First-principles data

[r2SCAN+rVV10] Ag2ReCl6 (space group R-3): average atomic basin volume of silver from Bader analysis = 20.4 Å^3, average atomic basin volume of rhenium from Bader analysis = 13.2 Å^3, average atomic basin volume of chlorine from Bader analysis = 24.7 Å^3